r²SCAN+U predicts that MgFeGe₂O₆ (#15) has a distance to the convex hull of 9 meV atom⁻¹ and a D_calc of 4.79 g/cc. r²SCAN+rVV10 gives MnGa2Se4 (P-42m) a distance to the convex hull of 11 meV atom⁻¹, a cohesive energy of the solid of 3.66 eV per atom and a D_calc of 4.93 g/cc. r²SCAN+U predicts that SrMgNi(PO₄)₂ (#2) has a distance to the convex hull of 0.0 meV atom⁻¹ and a D_calc of 3.94 g/cc. r²SCAN+rVV10 gives C₃₂H₂₀B₂F₂₀P₂ (#2) a distance to the convex hull of 445 meV atom⁻¹, a cohesive energy of the solid of 4.92 eV per atom and a D_calc of 1.85 g/cc. r2SCAN gives Ce₈TiS₁₇ (#12) a distance to the convex hull of 13 meV atom⁻¹, a cohesive energy of the solid of 5.40 eV per atom and a D_calc of 4.77 g/cc. r²SCAN+U gives K3YPu2O9 (C2) a distance to the convex hull of 47 meV atom⁻¹ and a D_calc of 5.99 g/cc.